Calculated properties

Ni3Au2Ga2 (#12), in the Pd3Au2Ga2 lattice; HSE06; density of states within about 0.2 eV of the Fermi energy: 0.446 states/eV per atom
Ba3SrCa2 (P4/mmm), (110) surface, 13.2 Å film; r2SCAN; density of states within about 0.2 eV of the Fermi energy: 1.598 states/eV per atom
HfZrTaSe6 (#156); v2-sregTM; density of states within about 0.2 eV of the Fermi energy: 0.320 states/eV per atom
CrB-type ScSi (#63), +3% equibiaxial strain in (100); WC; density of states within about 0.2 eV of the Fermi energy: 0.593 states/eV per atom; mean Fermi velocity ⟨v_F⟩: 3.931 10⁵ m/s; strain energy: 20.92 meV per atom; average in-plane stress (σ_xx + σ_yy)/2 (tensile > 0): 5.797 GPa
NaMoF6 (#225); r²SCAN+rVV10 (remark: doubtful: the average over energy may be far from the value at the Fermi level itself, and can even change the other way); density of states within about 0.2 eV of the Fermi energy: 0.972 states/eV per atom
TaW (Fd-3m), (311) surface, 3.9 Å film; r²SCAN+rVV10; density of states within about 0.2 eV of the Fermi energy: 1.133 states/eV per atom
ZrAgAl (I4mm), (100) surface, 10.6 Å film; PBEsol; density of states within about 0.2 eV of the Fermi energy: 0.772 states/eV per atom
TiCo4Al3 (#139), 3 GPa; PBEsol; density of states within about 0.2 eV of the Fermi energy: 0.653 states/eV per atom; degree of spin polarisation around E_F: 39.49 %; maximum site-projected spin moment: 0.244 μB
Zr2MoAu (#225), biaxially strained by +3% in the (001) plane, cell otherwise fixed; HSE06; density of states within about 0.2 eV of the Fermi energy: 0.770 states/eV per atom; mean Fermi velocity ⟨v_F⟩: 3.862 10⁵ m/s; strain energy: 34.27 meV per atom; average in-plane stress (σ_xx + σ_yy)/2 (tensile > 0): 9.055 GPa
Cr2Te (Cmcm); PBEsol (remark: doubtful); density of states within about 0.2 eV of the Fermi energy: 0.547 states/eV per atom; degree of spin polarisation around E_F: 24.01 %; maximum site-projected spin moment: 1.271 μB
Ca5Au4Ga (P4/mmm); PBEsol (remark: doubtful); density of states within about 0.2 eV of the Fermi energy: 0.663 states/eV per atom
Ga3AlP2Bi2 (#160); SG4; density of states within about 0.2 eV of the Fermi energy: 0.096 states/eV per atom
CuPtNi2Al2 (#38), under uniaxial strain of -0.8% in the [001] direction; LDA; density of states within about 0.2 eV of the Fermi energy: 0.436 states/eV per atom
NbWGe2Si2 (C2/m); v2-sregTM; density of states within about 0.2 eV of the Fermi energy: 0.257 states/eV per atom
Ag4Mg5Tl (#123); SCAN+rVV10; density of states within about 0.2 eV of the Fermi energy: 0.265 states/eV per atom
BaCaMg (#74); HSE06 (remark: doubtful: the average over energy may be far from the value at the Fermi level itself, and can even change the other way); density of states within about 0.2 eV of the Fermi energy: 0.968 states/eV per atom